## Fe13Si3 (space group Pm-3m)
DFT-r2SCAN results
bare conduction-electron plasma energy E_p: 4.49 eV
plasmonic quality factor −ε_1/ε_2 at 633 nm: 0.09
solar absorptivity of the opaque material: 38 %
visible light transmittance of a 10 nm film: 21 %
mean imaginary dielectric constant ε₂ due to interband transitions at wavelengths of 800 to 2500 nm: 32

## RuRh5Pt2 intermetallic (space group I4/mmm)
DFT-r2SCAN results
bare conduction-electron plasma energy E_p: 6.99 eV
minimum principal-axis bare plasma energy ħω_p,min: 6.12 eV
lowest plasmon energy ħω_pl: 8.87 eV
plasmonic quality factor −ε_1/ε_2 at 633 nm: 1.0
solar absorptivity of the opaque material: 17 %
visible light transmittance of a 10 nm film: 10 %

## calcium zinc gallium silicide (Ca2Zn4Ga3Si) (space group P-4m2)
DFT-r2SCAN results
bare conduction-electron plasma energy E_p: 5.57 eV
minimum principal-axis bare plasma energy ħω_p,min: 4.25 eV
lowest plasmon energy ħω_pl: 13.29 eV
solar absorptivity of the opaque material: 38 %
visible light transmittance of a 10 nm film: 22 %
hyperbolic bandwidth: 0.00 eV

## La2CuAl3 intermetallic (space group Fmmm)
DFT-r2SCAN results
bare conduction-electron plasma energy E_p: 2.92 eV
lowest plasmon energy ħω_pl: 12.50 eV
solar absorptivity of the opaque material: 47 %
visible light transmittance of a 10 nm film: 29 %
hyperbolic bandwidth: 0.00 eV
mean imaginary dielectric constant ε₂ due to interband transitions at wavelengths of 800 to 2500 nm: 27

## Y5GeSe5 (space group C2/m)
r2SCAN+rVV10 results
bare conduction-electron plasma energy E_p: 2.90 eV
minimum principal-axis bare plasma energy ħω_p,min: 2.59 eV
lowest plasmon energy ħω_pl: 1.08 eV
width of the transparency window above the plasmon: 0.31 eV
solar absorptivity of the opaque material: 71 %
visible light transmittance of a 10 nm film: 62 %

## strontium gold aluminum silicide (Sr2Au6AlSi) (space group R-3m)
DFT-r2SCAN results
bare conduction-electron plasma energy E_p: 4.58 eV
minimum principal-axis bare plasma energy ħω_p,min: 3.50 eV
lowest plasmon energy ħω_pl: 9.93 eV
plasmonic quality factor −ε_1/ε_2 at 633 nm: 0.68
solar absorptivity of the opaque material: 35 %
visible light transmittance of a 10 nm film: 35 %

## C14 PrMn2 (space group P63/mmc)
DFT-r2SCAN results
bare conduction-electron plasma energy E_p: 1.80 eV
lowest plasmon energy ħω_pl: 12.31 eV
plasmonic quality factor −ε_1/ε_2 at 633 nm: 0.39
solar absorptivity of the opaque material: 38 %
visible light transmittance of a 10 nm film: 27 %
mean imaginary dielectric constant ε₂ due to interband transitions at wavelengths of 800 to 2500 nm: 52

## scandium cobalt boride (ScCo2B4) (space group Immm)
DFT-r2SCAN results
bare conduction-electron plasma energy E_p: 2.80 eV
lowest plasmon energy ħω_pl: 22.54 eV
solar absorptivity of the opaque material: 46 %
visible light transmittance of a 10 nm film: 22 %
mean imaginary dielectric constant ε₂ due to interband transitions at wavelengths of 800 to 2500 nm: 33

## scandium platinum silicide (ScPtSi3) (space group Cmmm)
DFT-r2SCAN results
bare conduction-electron plasma energy E_p: 4.12 eV
minimum principal-axis bare plasma energy ħω_p,min: 2.46 eV
lowest plasmon energy ħω_pl: 18.27 eV
solar absorptivity of the opaque material: 46 %
visible light transmittance of a 10 nm film: 27 %
hyperbolic bandwidth: 0.00 eV

## WRh3 intermetallic (space group Pmmn)
DFT-r2SCAN results
bare conduction-electron plasma energy E_p: 4.11 eV
minimum principal-axis bare plasma energy ħω_p,min: 3.96 eV
lowest plasmon energy ħω_pl: 10.30 eV
solar absorptivity of the opaque material: 35 %
visible light transmittance of a 10 nm film: 8 %
hyperbolic bandwidth: 0.00 eV

## Pd2Zn3In intermetallic (space group P6/mmm)
DFT-r2SCAN results
bare conduction-electron plasma energy E_p: 6.89 eV
minimum principal-axis bare plasma energy ħω_p,min: 6.25 eV
lowest plasmon energy ħω_pl: 11.42 eV
plasmonic quality factor −ε_1/ε_2 at 633 nm: 0.31
solar absorptivity of the opaque material: 31 %
visible light transmittance of a 10 nm film: 32 %

## SrRu4Bi12 intermetallic (space group Im-3)
r2SCAN+rVV10 results
bare conduction-electron plasma energy E_p: 2.13 eV
lowest plasmon energy ħω_pl: 14.92 eV
solar absorptivity of the opaque material: 44 %
visible light transmittance of a 10 nm film: 13 %
mean imaginary dielectric constant ε₂ due to interband transitions at wavelengths of 800 to 2500 nm: 20

## barium palladium arsenide (BaPd5As2) (space group Immm)
DFT-r2SCAN results
bare conduction-electron plasma energy E_p: 3.16 eV
minimum principal-axis bare plasma energy ħω_p,min: 2.55 eV
solar absorptivity of the opaque material: 48 %
visible light transmittance of a 10 nm film: 33 %
mean imaginary dielectric constant ε₂ due to interband transitions at wavelengths of 800 to 2500 nm: 25

## potassium silver fluoride (K3Ag2F7) (space group Ccce)
DFT-r2SCAN results
bare conduction-electron plasma energy E_p: 2.44 eV
minimum principal-axis bare plasma energy ħω_p,min: 0.06 eV
lowest plasmon energy ħω_pl: 2.31 eV
width of the transparency window above the plasmon: 8.42 eV
plasmonic quality factor −ε_1/ε_2 at 633 nm: 2.2
solar absorptivity of the opaque material: 42 %

## zirconium niobium boride (ZrNbB3) (space group Cmcm)
DFT-r2SCAN results
bare conduction-electron plasma energy E_p: 4.10 eV
minimum principal-axis bare plasma energy ħω_p,min: 3.81 eV
lowest plasmon energy ħω_pl: 21.77 eV
solar absorptivity of the opaque material: 44 %
visible light transmittance of a 10 nm film: 22 %
hyperbolic bandwidth: 0.00 eV

## CaLa2Zn intermetallic (space group P4/mmm)
DFT-r2SCAN results
bare conduction-electron plasma energy E_p: 2.94 eV
lowest plasmon energy ħω_pl: 10.68 eV
plasmonic quality factor −ε_1/ε_2 at 633 nm: 0.61
solar absorptivity of the opaque material: 36 %
visible light transmittance of a 10 nm film: 32 %
hyperbolic bandwidth: 0.00 eV

## TmAl3 (space group Pm-3m)
DFT-r2SCAN results
bare conduction-electron plasma energy E_p: 6.15 eV
lowest plasmon energy ħω_pl: 15.40 eV
solar absorptivity of the opaque material: 39 %
visible light transmittance of a 10 nm film: 12 %
mean imaginary dielectric constant ε₂ due to interband transitions at wavelengths of 800 to 2500 nm: 11

## YHfAu6 intermetallic (space group Pmm2)
DFT-r2SCAN results
bare conduction-electron plasma energy E_p: 4.30 eV
minimum principal-axis bare plasma energy ħω_p,min: 3.99 eV
lowest plasmon energy ħω_pl: 11.93 eV
plasmonic quality factor −ε_1/ε_2 at 633 nm: 0.01
solar absorptivity of the opaque material: 40 %
visible light transmittance of a 10 nm film: 30 %

## CaY2Ag intermetallic (space group P4mm)
DFT-r2SCAN results
bare conduction-electron plasma energy E_p: 2.67 eV
minimum principal-axis bare plasma energy ħω_p,min: 1.34 eV
lowest plasmon energy ħω_pl: 11.05 eV
plasmonic quality factor −ε_1/ε_2 at 633 nm: 0.29
solar absorptivity of the opaque material: 43 %
visible light transmittance of a 10 nm film: 34 %

## NiRh4In5 intermetallic (space group P4/mmm)
DFT-r2SCAN results
bare conduction-electron plasma energy E_p: 4.53 eV
minimum principal-axis bare plasma energy ħω_p,min: 4.47 eV
lowest plasmon energy ħω_pl: 12.26 eV
plasmonic quality factor −ε_1/ε_2 at 633 nm: 0.06
solar absorptivity of the opaque material: 44 %
visible light transmittance of a 10 nm film: 34 %

## PtGa intermetallic (space group P63/mmc)
DFT-r2SCAN results
bare conduction-electron plasma energy E_p: 7.08 eV
minimum principal-axis bare plasma energy ħω_p,min: 4.75 eV
lowest plasmon energy ħω_pl: 13.79 eV
plasmonic quality factor −ε_1/ε_2 at 633 nm: 0.20
solar absorptivity of the opaque material: 37 %
visible light transmittance of a 10 nm film: 29 %

## BaCaAu2Al2 intermetallic (space group P-3m1)
DFT-r2SCAN results
bare conduction-electron plasma energy E_p: 4.42 eV
minimum principal-axis bare plasma energy ħω_p,min: 1.47 eV
lowest plasmon energy ħω_pl: 3.22 eV
width of the transparency window above the plasmon: 0.00 eV
plasmonic quality factor −ε_1/ε_2 at 633 nm: 0.57
solar absorptivity of the opaque material: 37 %

## strontium nickel arsenide (SrNi4As2) (space group Cmmm)
DFT-r2SCAN results
bare conduction-electron plasma energy E_p: 3.82 eV
minimum principal-axis bare plasma energy ħω_p,min: 3.57 eV
lowest plasmon energy ħω_pl: 15.48 eV
plasmonic quality factor −ε_1/ε_2 at 633 nm: 0.32
solar absorptivity of the opaque material: 42 %
visible light transmittance of a 10 nm film: 34 %

## zirconium palladium phosphide (Zr6PdP2) (space group P-62m)
DFT-r2SCAN results
bare conduction-electron plasma energy E_p: 3.22 eV
minimum principal-axis bare plasma energy ħω_p,min: 2.47 eV
lowest plasmon energy ħω_pl: 17.83 eV
plasmonic quality factor −ε_1/ε_2 at 633 nm: 0.00
solar absorptivity of the opaque material: 41 %
visible light transmittance of a 10 nm film: 21 %